DFT results

HS₂Ti (space group Cmcm) / r²SCAN / volume of the unit cell 243.5 Å³ / number of formula units Z 4 / volume per atom 15.22 Å³
Co₂FP (space group R3̄m) / PBEsol / volume of the unit cell (hexagonal axes, Z = 3) 121.2 Å³
AgBaCd₂Zn (space group Fmm2) / MACE-MPA-0 (machine-learned potential) / volume of the unit cell 532.6 Å³ / number of atoms in the cell 20 / volume per atom 26.63 Å³
BaI2 (space group P-62m) / mBEEF / volume of the unit cell 400.5 Å³ / number of atoms in the cell 9